According to DFT-r2SCAN, a neutral Va_N center in niobium iron nitride Nb4Fe2N (space group Fd-3m, #227) (nitrogen chemical potential at its upper limit) has an unrelaxed formation energy E_f of 4.45 eV and a variation of the total magnetic moment of 0.0 μ_B. At the DFT-r2SCAN level, a neutral O vacancy in Zr3GeO8 (space group I-42m) (site 8i at 0.21 0.21 0.41, O-rich) shows an unrelaxed formation energy E_f of 5.31 eV and a variation of the total magnetic moment of 0.0 μ_B. At the DFT-r2SCAN level, a neutral Va_P center in BaFPZn (space group P4/nmm, #129) (phosphorus chemical potential at its upper limit) shows an unrelaxed formation energy E_f of 2.65 eV. At the DFT-r2SCAN level, a neutral Va_N center in scandium titanium nitride Sc5TiN6 (space group C2/m, #12) (8j site at (0.24, 0.34, 0.74), N-rich conditions) shows an unrelaxed formation energy E_f of 4.66 eV and a variation of the total magnetic moment of 0.0 μ_B. At the DFT-r2SCAN level, a neutral P vacancy in VNiP (space group Pnma) (P-rich) shows an unrelaxed formation energy E_f of 3.74 eV and a variation of the total magnetic moment of 0.3 μ_B. According to DFT-r2SCAN, a neutral Va_La center in calcium lanthanum platinum germanide CaLaPtGe2 (space group C2/m, #12) (lanthanum chemical potential at its upper limit) has an unrelaxed formation energy E_f of 4.87 eV. According to r²SCAN+rVV10, a neutral S vacancy in stibnite Sb2S3 (space group Pnma) (site 4c at 0.05 0.25 0.62, S-rich) has an unrelaxed formation energy E_f of 2.06 eV and a variation of the total magnetic moment of 0.0 μ_B. According to DFT-r2SCAN, a neutral O vacancy in Ruddlesden-Popper Sr2SnO4 (space group I4/mmm) (site 4c at 0 0.5 0, O-rich) has an unrelaxed formation energy E_f of 5.16 eV and a variation of the total magnetic moment of 0.0 μ_B. According to DFT-r2SCAN, a neutral Va_C center in MAX-phase AlCHf2 (carbon chemical potential at its upper limit) has an unrelaxed formation energy E_f of 3.69 eV. According to DFT-r2SCAN, a neutral Va_La center in CaCu5-type lanthanum pentanickel (space group P6/mmm, #191) (lanthanum chemical potential at its upper limit) has an unrelaxed formation energy E_f of 5.08 eV. At the r²SCAN+U level, a neutral Ca vacancy in CaNi7O12 (space group Im-3) (Ca-rich) shows an unrelaxed formation energy E_f of 10.34 eV and a variation of the total magnetic moment of -2 μ_B. At the DFT-r2SCAN level, a neutral Va_Ir center in B2 IrY (iridium chemical potential at its upper limit) shows an unrelaxed formation energy E_f of 1.11 eV and a variation of the total magnetic moment of 1.2 μ_B. At the DFT-r2SCAN level, a neutral Va_Ga center in La-Zn-Ga compound La4ZnGa3 (space group I4/mmm, #139) (4e (0, 0, 0.25), Ga-rich environment) shows an unrelaxed formation energy E_f of 1.51 eV. According to DFT-r2SCAN, a neutral Va_K center in potassium gallium hydride KGaH2 (space group Cmcm, #63) (potassium chemical potential at its upper limit) has an unrelaxed formation energy E_f of 2.13 eV. According to DFT-r2SCAN, a neutral Zr vacancy in ZrAu4 (space group Pnma) (Zr-rich) has an unrelaxed formation energy E_f of 3.20 eV and a variation of the total magnetic moment of 0.0 μ_B. According to DFT-r2SCAN, a neutral Va_Tl center in Sm-Sc-Hg-Tl compound SmScHgTl (space group F-43m, #216) (thallium chemical potential at its upper limit) has an unrelaxed formation energy E_f of 1.82 eV and a ΔM_tot (excluding 4f moments) of 0.1 μ_B. At the DFT-r2SCAN level, a neutral Va_Fe center in zirconium iron antimonide Zr6FeSb2 (space group P-62m, #189) (iron chemical potential at its upper limit) shows an unrelaxed formation energy E_f of 1.26 eV and a variation of the total magnetic moment of 1.7 μ_B. At the DFT-r2SCAN level, a neutral Va_Mg center in magnesium nickel boride Mg3Ni20B6 (space group Fm-3m, #225) (under Mg-rich growth conditions, 4a site at x = 0, y = 0, z = 0) shows an unrelaxed formation energy E_f of 2.16 eV. According to DFT-r2SCAN, a neutral Va_Sc center in Sc-Pd-Ag compound Sc4PdAg3 (space group P4/mmm, #123) (at (0, 0, 0.12), Wyckoff 2g, in the Sc-rich regime) has an unrelaxed formation energy E_f of 2.39 eV and a variation of the total magnetic moment of 0.0 μ_B.